Calculations on orthorhombic CaMgTi4O8 (Amm2, no. 38) with GFN1-xTB (tight binding) yield a volume of the conventional unit cell of 228.9 Å³, a number of formula units Z of 2 and a volume per atom of 8.176 Å³. With HSE06, we obtain for rhombohedral Hg5Se2Te3 (R3m, no. 160) a volume of the conventional unit cell (hexagonal axes) of 988.6 Å³ and a number of atoms in the cell of 30.